DFT results

crystal; symmetry; theory; result
Pa2AlMnO8; C2/m; r2SCAN; "hull distance 134 meV/atom; E_coh 6.76 eV atom⁻¹; density ρ 7.35 g/cm^3; ΔHf (incl. SOC) -3.252 eV atom⁻¹"
CsThMo2O8Cl; P21/c; r2SCAN; "hull distance 0.0 meV/atom; E_coh 5.86 eV atom⁻¹; density ρ 4.75 g/cm^3; ΔHf (incl. SOC) -2.641 eV atom⁻¹"
C12H14CuN4O5; C2; r²SCAN+rVV10; "hull distance 169 meV/atom; E_coh 4.89 eV atom⁻¹; density ρ 1.81 g/cm^3"
Be4H7Br; Pmn21; r2SCAN; "hull distance 37 meV/atom; E_coh 2.93 eV atom⁻¹; density ρ 1.67 g/cm^3"